Calculated properties

Q: What does HSE06 give for YScRhPd (space group Imm2)?
A: The unit cell volume (8 atoms) is 151.7 Å³.

Task: estimate the MACE-MPA-0 (machine-learned potential) result for Hf2NbAl (space group #63).
Answer: volume of the unit cell (16 atoms) 305.6 Å³

Task: estimate the PET-MAD-S 1.6+D3(BJ) (machine-learned potential) result for Sn2S3Se (space group #8).
Answer: cell volume 284.5 Å³ and number of formula units Z 2

Q: What does r²SCAN give for NaCa2Fe3O9 (space group #165)?
A: The unit cell volume (Z = 2) is 307.5 Å³ and the volume per atom is 10.25 Å³.

Q: What does r2SCAN+rVV10 give for BiCrS3 (space group R3c)?
A: The conventional cell volume (hexagonal axes, 30 atoms) is 624.6 Å³.

Q: What does PET-OMat-S (machine-learned potential) give for HfIrSb (space group P-42m)?
A: The cell volume V is 260.5 Å³ and the number of formula units Z is 4.

Q: What does r²SCAN give for CaBe2Sb2 (space group #164)?
A: The volume of the conventional unit cell (Z = 1) is 110.9 Å³.

Q: What does r²SCAN give for Co3AgAl4 (space group #229) (remark: doubtful)?
A: The unit cell volume is 202.0 Å³ and the number of formula units Z is 2.

Q: What does PBEsol give for Ta3V2CN4 (space group #156)?
A: The cell volume is 99.38 Å³ and the number of atoms in the cell is 10.

Task: estimate the r²SCAN result for Ti2Nb2Ge3 (space group #166).
Answer: volume of the unit cell (hexagonal axes, 21 atoms) 378.8 Å³

Task: estimate the r²SCAN result for Pt2AgGa (space group I4/mmm).
Answer: unit cell volume (Z = 2) 122.7 Å³

Task: estimate the MACE-MPA-0 (machine-learned potential) result for Mg3SiGe2N3P3 (space group P31m).
Answer: volume of the conventional unit cell (12 atoms) 194.9 Å³ and volume per atom 16.24 Å³

Task: estimate the PET-MAD-S 1.6 (machine-learned potential) result for LaIrSi3 (space group #107).
Answer: volume of the unit cell 180.7 Å³ and number of atoms in the cell 10

Q: What does r2SCAN+rVV10 give for K2BiGaI6 (space group R3)?
A: The unit-cell volume (hexagonal axes) is 1299 Å³ and the number of formula units Z is 3.

Task: estimate the r²SCAN result for In2Ta2O5 (space group Cmcm).
Answer: volume of the unit cell (Z = 16) 2441 Å³

Task: estimate the r²SCAN result for ScMnGe (space group P-62m).
Answer: conventional cell volume (9 atoms) 155.3 Å³

Task: estimate the r²SCAN result for Sn6S5Se (space group P2/m).
Answer: conventional cell volume 299.7 Å³ and number of formula units Z 1

Q: What does PBE give for ordered Ga0.5Al0.5 (space group #39)?
A: The unit cell volume (8 atoms) is 162.5 Å³.

Q: What does BEEF-vdW give for ZrTiSi (space group #129)?
A: The unit-cell volume is 105.7 Å³ and the number of atoms in the cell is 6.

Q: What does r2SCAN+D3(BJ) give for copper selenite (space group #2) (remark: not the ground state)?
A: The volume of the unit cell is 137.6 Å³ and the number of formula units Z is 2.

Task: estimate the PET-MAD-S 1.6 (machine-learned potential) result for Pb2GeTe2F2 (space group P-4m2).
Answer: volume of the conventional unit cell (7 atoms) 181.9 Å³ and volume per atom 25.98 Å³

Q: What does PBEsol give for EuLaZnIn (space group #44)?
A: The unit cell volume is 218.6 Å³ and the number of atoms in the cell is 8.

Q: What does PBEsol give for L12 AuCu3?
A: The unit cell volume is 51.31 Å³ and the number of formula units Z is 1.

Task: estimate the r2SCAN+rVV10 result for silver tetrafluoroaurate (space group #127).
Answer: cell volume V (Z = 2) 172.2 Å³

Task: estimate the r²SCAN result for MgZrTc4 (space group #186).
Answer: cell volume V (12 atoms) 198.5 Å³

Q: What does HSE06 give for Bi8Zr3Ti5O28 (space group #1)?
A: The volume of the unit cell (44 atoms) is 605.4 Å³ and the volume per atom is 13.76 Å³.

Q: What does r²SCAN give for RhRuO4 (space group #14)?
A: The cell volume V (12 atoms) is 124.9 Å³ and the volume per atom is 10.41 Å³.

Q: What does r2SCAN+SOC give for Nb4W (space group R-3m)?
A: The cell volume (hexagonal axes) is 262.6 Å³ and the number of formula units Z is 3.

Task: estimate the r²SCAN result for SrAgNbO4 (space group #9).
Answer: cell volume 2030 Å³ and number of atoms in the cell 140

Task: estimate the PBEsol result for bismuth niobate (space group #15).
Answer: cell volume V (Z = 4) 312.0 Å³

Q: What does SevenNet-l3i5 (machine-learned potential) give for Al2BiSe4 (space group #126)?
A: The unit cell volume (Z = 4) is 803.1 Å³.

Task: estimate the PBEsol result for Ta4CoSi (space group #124).
Answer: conventional cell volume (12 atoms) 186.6 Å³